Calculated properties

Q: What does MACE-MPA-0 (machine-learned potential) give for BePb4S5 [R-3m, No. 166]?
A: The elastic constant C11 is -368.4 GPa, the elastic constant C12 is 483.3 GPa, the elastic constant C13 is 49.30 GPa, the elastic constant C33 is 94.38 GPa and the elastic constant C44 is -58.33 GPa.

Task: estimate the HSE06 + spin-orbit coupling result for holes in BeHgSe2 [I-42d, No. 122].
Answer: highest power factor over relaxation time (with a coefficient of at least 100 microvolt per K, 300 K) 7.4 ×10¹⁰ W/(m K² s)

Task: estimate the HSEsol result for neutral interstitial Mn in AgMnS4Ti [Imma, No. 74] (calculated in a cell of 28 atoms).
Answer: net spin moment of the cell 5.339 μB and largest spin moment on one atom 4.214 μB

Task: estimate the r²SCAN+U result for Sr4V3O10 [Immm].
Answer: energy of formation -3.0 eV per atom

Q: What does PBEsol give for a (010) slab of CuNi3SbSn2 [Cm, No. 8] (thickness t = 9.9 Å)?
A: The surface energy is 1.4 J/m².

Q: What does r²SCAN with HSE06 band edges give for a missing La atom in LaOS [Cmce, No. 64] (at the defect's most favorable μ limit) (remark: further charges may be stable)?
A: The formation energy with Fermi level in mid gap is 0.97 eV.

Q: What does r²SCAN + spin-orbit coupling give for holes in AgAsGa2Se2 [I-4m2, No. 119] (remark: The undoped crystal's own electrons and holes change the coefficient by 10 μV/K or more up to 10¹⁹ per cm³ at 600 K and up to 10¹⁹ at 900 K, and the second set's often at heavier doping and lower temperature too. Those values, of which some even have their sign reversed, hang on the gap, and on giving electrons and holes the same relaxation time. r2SCAN usually makes a gap too narrow. HSE06 gives these bands a gap of 0.84 eV)?
A: The highest power factor over relaxation time (with a coefficient of at least 100 microvolt per K, 300 K) is 9.5 ×10¹⁰ W/(m K² s).

Q: What does r²SCAN give for the Cu 2p photoelectron line of 2H-CuO2Sc [P6_3/mmc, No. 194] (reference: copper, in space group 225)?
A: The binding energy from the valence band top is 932.10 eV, the binding energy shift is -0.60 eV, the initial state part of the shift is -1.68 eV and the screening part of the shift is 1.08 eV.

Task: estimate the r²SCAN result for CoGeMn [Pnma, No. 62].
Answer: rms displacement along one axis at 0 K (Mn) 0.045 Å, rms displacement along one axis at 0 K (Co) 0.040 Å and rms displacement along one axis at 0 K (Ge) 0.038 Å

Q: What does r²SCAN give for NpO8P2Yb [C2, No. 5]?
A: The site moments (Yb) is -0.67 μB and the site moments (Np) is 3.28 μB.

Q: What does r²SCAN + spin-orbit coupling give for HgBr2·H2O [Cmc2_1, No. 36]?
A: The valence spin splitting is 0.00 meV, the conduction spin splitting is 0.00 meV and the conduction spin splitting coefficient α is 0.07 eV Å.

Task: estimate the r²SCAN+rVV10 result for hexagonal La(0001)/YScO3(110) (remark: this method failed a lab check: work of separation).
Answer: work of separation 1.63 J/m²